PBEsol predicts that tetragonal AgPd₈ (I4/mmm) has a compression modulus of 193 GPa.
r²SCAN predicts that monoclinic La₂N₂Te (C2/c) has a compression modulus of 72 GPa.
r²SCAN predicts that KSn4(PO4)3 (R3c) has a compression modulus of 15 GPa.
r²SCAN+rVV10 predicts that Ba3Au2As4 (C2/m) has a compression modulus of 52 GPa.